First-principles data

formula  symmetry  system  functional  remark  result
BaPd2InSb  P4/nmm  121Sb Mössbauer spectrum  DFT (r2SCAN)  -  isomer shift against InSb (Sb) 1.00 mm/s; quadrupole coupling (Sb) -2.53 mm/s; field gradient Vzz (Sb) 5.78 ×10²¹ V/m²; field gradient's asymmetry (Sb) 0.00
AgTlSe2  P-31m  -  DFT (LDA)  it relaxed far from the starting structure  energy of formation 0.12 eV per atom
In3MgO  Pm-3m  on the lattice of MgY3O  DFT (PBEsol)  -  lowest optical phonon at the zone centre (negative if imaginary) -102.4 cm⁻¹
PtPd2Sr4  R-3m  -  DFT (r2SCAN)  -  wavelength (dip in reflectance) 720 nm; reflectance (dip in reflectance) 44 %